Simulation summary

DFT-r2SCAN run on HfTiN2 [R-3m] finished: shear modulus = 179 GPa, Young's modulus = 441 GPa
DFT-r2SCAN run on trigonal BaCaAu₂As₂ (barium calcium gold arsenide) [P3̄m1] finished: shear modulus = 34.6 GPa, Young's modulus = 87.9 GPa, Poisson ratio = 0.27, density = 8.06 g/cm³, hydrostatic bulk modulus = 59.4 GPa, universal anisotropy index = 0.77
r2SCAN+rVV10 run on orthorhombic InGe₂Te₃ [Immm] finished: shear modulus = 27.3 GPa, Young's modulus = 69.3 GPa, Poisson ratio = 0.27, density = 6.51 g/cm³, hydrostatic bulk modulus = 49.0 GPa, universal anisotropy index = 2.2
DFT-r2SCAN run on tetragonal intermetallic WRh₃Zn₂ [P4/mmm] finished: shear modulus = 101 GPa, Young's modulus = 264 GPa, Poisson ratio = 0.31, density = 12.5 g/cm³, hydrostatic bulk modulus = 226 GPa, universal anisotropy index = 1.0
DFT-r2SCAN run on tetragonal HfTa₂P (hafnium tantalum phosphide) [I4̄] finished: shear modulus = 91 GPa, Young's modulus = 238 GPa
DFT-r2SCAN run on cubic intermetallic YScAgAl [F4̄3m] finished: shear modulus = 35.6 GPa, Young's modulus = 92.5 GPa, Poisson ratio = 0.30, density = 5.06 g/cm³, hydrostatic bulk modulus = 76.3 GPa, universal anisotropy index = 0.64
DFT-PBEsol run on orthorhombic intermetallic Nb₂V₁₀Au₃Hg [Pmmm] finished: shear modulus = 71 GPa, Young's modulus = 189 GPa
DFT-r2SCAN run on tetragonal intermetallic VRh₆Sn [P4/mmm] finished: shear modulus = 122 GPa, Young's modulus = 313 GPa, Poisson ratio = 0.29, density = 11.5 g/cm³, hydrostatic bulk modulus = 246 GPa, universal anisotropy index = 0.35
DFT-r2SCAN run on tetragonal LaPdZnSi₂ (lanthanum palladium zinc silicide) [I4̄m2] finished: shear modulus = 66.5 GPa, Young's modulus = 167 GPa, Poisson ratio = 0.25, density = 6.69 g/cm³, hydrostatic bulk modulus = 113 GPa, universal anisotropy index = 0.22
DFT-r2SCAN run on trigonal SnTi₂Al₂Si₂O₁₃ [P312] finished: shear modulus = 90 GPa, Young's modulus = 233 GPa
DFT-r2SCAN run on tetragonal intermetallic Zr₂RhIn [P4/mmm] finished: shear modulus = 48.9 GPa, Young's modulus = 129 GPa, Poisson ratio = 0.32, density = 8.38 g/cm³, hydrostatic bulk modulus = 121 GPa, universal anisotropy index = 0.08
DFT-r2SCAN run on La3Ga8 [Immm] finished: shear modulus = 49.3 GPa, Young's modulus = 121 GPa, Poisson ratio = 0.23, density = 6.65 g/cm³, hydrostatic bulk modulus = 72.2 GPa, universal anisotropy index = 0.24
DFT-r2SCAN run on orthorhombic intermetallic HoGa [Cmcm] finished: shear modulus = 50 GPa, Young's modulus = 122 GPa
DFT-r2SCAN run on Ba7In13 [P-3m1] finished: shear modulus = 22.3 GPa, Young's modulus = 55.2 GPa, Poisson ratio = 0.24, density = 6.30 g/cm³, hydrostatic bulk modulus = 35.2 GPa, universal anisotropy index = 0.10
DFT-r2SCAN run on orthorhombic intermetallic SrMgPtGa₂ [Imm2] finished: shear modulus = 26.3 GPa, Young's modulus = 69.6 GPa, Poisson ratio = 0.32, density = 6.94 g/cm³, hydrostatic bulk modulus = 65.4 GPa, universal anisotropy index = 0.42
r2SCAN+rVV10 run on trigonal intermetallic Ti₂Nb [P3̄m1] finished: shear modulus = 27 GPa, Young's modulus = 75 GPa